First-principles data

r2SCAN+rVV10 predicts that monoclinic Os2NBr8 in #12 has a magnitude of ms(Os) with SOC of 0.25 Bohr magnetons.
r²SCAN predicts that cubic MnMoTaTi in #216 has a magnitude of ms(Mo) with SOC of 0.19 Bohr magnetons and a magnitude of ms(Mn) with SOC of 2.50 Bohr magnetons.
r²SCAN predicts that HfCr2Pt9 in P4/mmm has a magnitude of ms(Cr) with SOC of 3.16 Bohr magnetons and a total spin magnetization with SOC of 6.00 μB per formula unit.
r2SCAN+rVV10 gives hexagonal RuCa6Sb2 in #189 a magnitude of ms(Ru) with SOC of 0.58 Bohr magnetons.
r2SCAN+rVV10 gives cubic ReFr2Cl6 in #225 a magnitude of ms(Re) with SOC of 1.79 Bohr magnetons.
r2SCAN+rVV10 gives Rb2PaPu2S6 in C2/m a magnitude of ms(Pa) with SOC of 0.77 Bohr magnetons and a magnitude of ms(Pu) with SOC of 4.54 Bohr magnetons.
r2SCAN+rVV10 gives Cs2Mn3Te4 in Ibam a magnitude of ms(Mn) with SOC of 4.27 Bohr magnetons.
r2SCAN+U gives triclinic Fe2Ti3WP6O24 in #1 a magnitude of ms(Fe) with SOC of 3.52 Bohr magnetons, a magnitude of ms(W) with SOC of 1.41 Bohr magnetons and a total spin magnetization with SOC of 4.04 μB per formula unit.
r²SCAN predicts that YbZr2Ru3 in P4/mmm has a magnitude of ms(Yb) with SOC of 0.49 Bohr magnetons.
r²SCAN gives LuNi4Au in F-43m a magnitude of ms(Ni) with SOC of 0.30 Bohr magnetons and a total spin magnetization with SOC of 0.98 μB per formula unit.
r2SCAN+U predicts that tetragonal SnGeVO6 in #102 has a magnitude of ms(V) with SOC of 0.82 Bohr magnetons.
r²SCAN predicts that rhombohedral PuScSe2 in #166 has a magnitude of ms(Pu) with SOC of 4.95 Bohr magnetons and a total spin magnetization with SOC of 5.44 μB per formula unit.